DFT results

Task: estimate the PBEsol+DMFT result for the (001) surface plane of MgTi4O8 in F-43m (12.6 Å thick).
Answer: Sommerfeld constant 21.05 mJ/(mol K²)